First-principles data

r2SCAN+rVV10 predicts that C2H10F7N2Ta (C2/c) has a bulk modulus of 24 GPa.